Simulation summary

- C₁₈H₁₄Cl₂PdS₂ in P1̄, No. 2: r2SCAN+rVV10 cell volume V (74 atoms) 854.7 Å³
- anti-Ruddlesden-Popper Ca₄OSb₂: rev-vdW-DF2 cell volume V (14 atoms) 352.4 Å³
- scheelite-type barium molybdate(VI) in I4₁/a, No. 88: PBEsol cell volume V (24 atoms) 392.1 Å³
- Ta5MoPt2 in P-4m2: r2SCAN cell volume V (8 atoms) 135.5 Å³, volume per atom 16.94 Å³